Compound  System  Theory  Refractive index at 589 nm including excitonic effects  lab value
paraelectric lithium metatantalate  applied [0001]–[1-100] shear of +4.5%  G0W0+BSE  2.402  unstrained LiTaO3 (trigonal, R3c): refractive index = 2.176 (at 633 nm)
zinc blende beryllium selenide  ε_biax = +1% in the (001) plane  HSE06+BSE  2.636  -